Computed values

Crystal, Space group, Functional, Magnitude of the Mo spin magnetic moment with spin-orbit coupling [μ_B], Total spin magnetic moment with spin-orbit coupling [μB per formula unit]
Fr3MoF8, "I-42m, tetragonal", r2SCAN+U, 0.61, 1.00